First-principles data

With hybrid DFT (HSE06), we obtain for the tetragonal AgInS2(110)/tetragonal CdSnP2(110) heterointerface (remark: not checked against measurements) a VBM of AgInS2 relative to CdSnP2 of -0.48 eV and a CBM of AgInS2 relative to CdSnP2 of -0.23 eV. Calculations on the cubic GaP(111)A/rhombohedral YOF(0001) heterointerface, fit 2 with r2SCAN+rVV10 with HSE06 band edges yield a VBM of GaP relative to YOF of 3.47 eV and a CBM of GaP relative to YOF of -0.981 eV. With r2SCAN+rVV10 with HSE06 band edges, we obtain for P4/nmm CaHI(001) on P-3m1 BaMg2As2(0001) a VBM of CaHI relative to BaMg2As2 of -2.80 eV and a CBM of CaHI relative to BaMg2As2 of -0.45 eV. Calculations on P213 OsSi(100) on I4/mmm CaO2(001) with r2SCAN+rVV10 with HSE06 band edges yield a VBM of OsSi relative to CaO2 of 3.31 eV and a CBM of OsSi relative to CaO2 of -1.01 eV. Calculations on the rhombohedral NdAlO3(11-20)/orthorhombic BaNb2O6(010) heterointerface with r2SCAN+rVV10 with HSE06 band edges (remark: 4f levels left out) yield a VBM of NdAlO3 relative to BaNb2O6 of 0.444 eV and a CBM of NdAlO3 relative to BaNb2O6 of 1.78 eV. Calculations on the rhombohedral CsICl2(10-11)/tetragonal SnO2(100) heterointerface with r2SCAN+rVV10 with HSE06 band edges yield a VBM of CsICl2 relative to SnO2 of 1.92 eV and a CBM of CsICl2 relative to SnO2 of 2.27 eV. With r2SCAN+rVV10 with HSE06 band edges, we obtain for R3m GeTe(11-20) on C2/c LiTa3O8(110) a VBM of GeTe relative to LiTa3O8 of 4.73 eV and a CBM of GeTe relative to LiTa3O8 of 0.53 eV. With r2SCAN+rVV10 with HSE06 band edges, we obtain for the anti-Ruddlesden-Popper Na4OI2(001)/rhombohedral MgCN2(01-12) heterointerface a VBM of Na4OI2 relative to MgCN2 of 1.08 eV and a CBM of Na4OI2 relative to MgCN2 of -0.22 eV.